First-principles data

Crystal & Space group & Case & Method & Remark & Defect formation enthalpy ΔH_f [eV] \\
\hline
lanthanum iron silicide LaFeSi3 & No. 107 & neutral iron vacancy defect, 25-atom cell, from the pure elements & WC & doubtful: it includes the strain energy of another functional's geometry & 2.09 \\
barium copper bismuth oxide Ba2CuBiO6 & No. 139 & neutral bismuth vacancy defect, 40-atom cell, from the pure elements & rMS-RPBEl & doubtful: it includes the strain energy of another functional's geometry & 6.51 \\
intermetallic Sc4AuZnGa2 & No. 166 & neutral gallium vacancy defect, 32-atom cell, from the pure elements & DFT-PBEsol & - & 2.02 \\
intermetallic Y5Ag2Bi & No. 140 & neutral bismuth vacancy defect, Bi-rich & DFT-PBEsol & - & 3.61 \\
ordered Cd0.25Zn0.75Se & No. 25 & neutral selenium vacancy defect (next to 1 Cd and 3 Zn), 32-atom cell, from the pure elements & DFT-r2SCAN & - & 3.41 \\
intermetallic Pt2CuAl & No. 123 & neutral platinum-on-aluminum antisite, 32-atom cell, from the pure elements & DFT-PBEsol & - & 2.78 \\
intermetallic CaY2In9 & No. 123 & neutral indium vacancy defect (site 2 of 4), 24-atom cell, from the pure elements & DFT-r2SCAN & doubtful & 1.09 \\
TiWCoPt & Pmmm & neutral Co vacancy, 32-atom cell, from the pure elements & DFT-r2SCAN & - & 2.10 \\